* CuZn2GaTe4 (I-42m): r2SCAN unit cell volume (16 atoms) 446.9 Å³
* Y2S (P63mc): LDA cell volume 146.5 Å³, number of atoms in the cell 6
* monoclinic Sc2IrNiPt2 (C2/m, no. 12): r2SCAN unit cell volume (Z = 2) 193.0 Å³
* tetragonal SrTe2 (I4/mcm, no. 140): r2SCAN unit cell volume (Z = 4) 422.8 Å³, volume per atom 35.23 Å³
* orthorhombic SnPbSeTe (Pmn21, no. 31): rVV10 volume of the unit cell 260.0 Å³, number of formula units Z 2
* tetragonal MgPd5Ag4 (P4/mmm, no. 123): PBEsol volume of the conventional unit cell 155.6 Å³, number of atoms in the cell 10, volume per atom 15.56 Å³
* tetragonal CaMnGe (P4/nmm, no. 129): r2SCAN cell volume V 128.2 Å³, number of atoms in the cell 6
* monoclinic NaNi3CoO5 (P2/m, no. 10): r2SCAN unit-cell volume 184.0 Å³, number of atoms in the cell 20
* orthorhombic Cs2CdClI3 (Immm, no. 71): r2SCAN unit-cell volume 616.9 Å³, number of atoms in the cell 14
* orthorhombic NiZnAs2Te2 (Pmn21, no. 31): PBEsol volume of the conventional unit cell (Z = 2) 293.3 Å³, volume per atom 24.44 Å³
* ZrPd2Al (Immm): HSE03 unit cell volume 132.7 Å³, number of atoms in the cell 8
* tetragonal Zr2Ga (I4/mmm, no. 139): N12 unit-cell volume (Z = 2) 117.4 Å³
* KReF6 (Fm-3m): SevenNet-0 (machine-learned potential) cell volume V 753.7 Å³, number of formula units Z 4
* hexagonal TaSe2 (tantalum(IV) selenide) (P63/mmc, no. 194): PBE unit cell volume 149.4 Å³, number of formula units Z 2, volume per atom 24.90 Å³
* tetragonal TiTa (P4/mmm, no. 123): PBEsol unit cell volume (Z = 1) 33.71 Å³
* SnGe2 (Imm2): HSE06 unit cell volume 320.9 Å³, number of formula units Z 4
* monoclinic NaLi3(SO4)2 (P21, no. 4): r2SCAN conventional cell volume 352.2 Å³, number of formula units Z 2, volume per atom 12.58 Å³
* monoclinic AgHg2LuSe2S2 (Cm, no. 8): r2SCAN volume of the conventional unit cell (Z = 2) 437.4 Å³
* ferroelectric lithium metaniobate (R3c, no. 161): SCAN conventional cell volume (hexagonal axes) 321.6 Å³, number of atoms in the cell 30
* orthorhombic ordered Mg0.2Hg0.4Zn0.4S (Imm2, no. 44): HSE06 unit-cell volume 455.7 Å³, number of atoms in the cell 20
* Y2ScGaN4 (Cm): PBEsol volume of the unit cell 201.1 Å³, number of formula units Z 2
* orthorhombic LaMg5Ga2 (Immm, no. 71): PBEsol volume of the conventional unit cell 361.5 Å³, number of formula units Z 2
* monoclinic MgAl2H8 (magnesium aluminium hydride) (P2, no. 3): r2SCAN+rVV10 cell volume (Z = 1) 100.7 Å³, volume per atom 9.150 Å³
* tetragonal TiFeCoSi (P4/nmm, no. 129): r2SCAN unit cell volume (8 atoms) 91.60 Å³
* rhombohedral CsCd2BO3BrCl (R3, no. 146): Hartree-Fock unit cell volume (hexagonal axes) 808.6 Å³, number of formula units Z 3
* ScHfCoNi (F-43m): r2SCAN cell volume (Z = 4) 246.1 Å³
* Ag2HgSiS2Te2 (Aem2): PET-OMat-S (machine-learned potential) volume of the conventional unit cell 911.9 Å³, number of formula units Z 4
* monoclinic Cs5UO6 (C2/m, no. 12): r2SCAN conventional cell volume 576.0 Å³, number of formula units Z 2
* monoclinic YMn3Ge2 (C2/m, no. 12): r2SCAN unit-cell volume (24 atoms) 418.6 Å³, volume per atom 17.44 Å³
* trigonal ZrSiO4 (zirconium(IV) silicate) (P321, no. 150): PBE cell volume V (12 atoms) 248.8 Å³, volume per atom 20.73 Å³
* hexagonal AuZnGa (P-62m, no. 189): SevenNet-0 (machine-learned potential) unit cell volume (Z = 3) 158.7 Å³
* wurtzite MgS (P63mc): PBEsol cell volume (4 atoms) 90.09 Å³